First-principles data

formula & symmetry & functional & result \\
\hline
LaGaTeO$_{6}$ & P$\bar{3}$1c & DFT-r2SCAN & gap slope with pressure 41.7 meV/GPa; calculated gap slope with log volume -5.94 eV; calculated least direct gap slope with log volume -6.14 eV; hydrostatic bulk modulus 143 GPa \\
Ca$_{2}$MnTaO$_{6}$ & P$\bar{1}$ & r2SCAN+U & gap slope with pressure -19.2 meV/GPa; calculated gap slope with log volume 3.08 eV; calculated least direct gap slope with log volume 2.86 eV; log moment slope with log volume 0.24; hydrostatic bulk modulus 160 GPa \\
MgNi2O3 & P-3m1 & r2SCAN+U & gap slope with pressure 8.5 meV/GPa; calculated gap slope with log volume -1.68 eV; calculated least direct gap slope with log volume -1.73 eV; log moment slope with log volume 0.06; hydrostatic bulk modulus 196 GPa \\
AsS$_{2}$ & P$\bar{1}$ & r2SCAN+rVV10 & gap slope with pressure -71.9 meV/GPa; calculated gap slope with log volume 0.95 eV; calculated least direct gap slope with log volume 0.96 eV; hydrostatic bulk modulus 13.3 GPa \\